PdAuAl$_4$ (R-3m) / r2SCAN meta-GGA / ρ 6.46 g/cc / decomposition energy (negative if stable) 15 meV per atom / cohesive energy (E$_{coh}$) 4.21 eV per atom / Fermi-level density of states 0.34 per eV per atom
NiCoO$_3$ (R3) / r2SCAN+rVV10 / ρ 6.40 g/cc / decomposition energy (negative if stable) -5 meV per atom / cohesive energy (E$_{coh}$) 4.95 eV per atom
YScF$_6$ (Fm-3m) / r2SCAN meta-GGA / ρ 2.79 g/cc / decomposition energy (negative if stable) 53 meV per atom / cohesive energy (E$_{coh}$) 6.00 eV per atom
ordered ZrTa$_{0.5}$Nb$_{0.5}$ (Immm) / r2SCAN+rVV10 / ρ 9.51 g/cc / decomposition energy (negative if stable) 171 meV per atom / cohesive energy (E$_{coh}$) 6.60 eV per atom / Fermi-level density of states 1.70 per eV per atom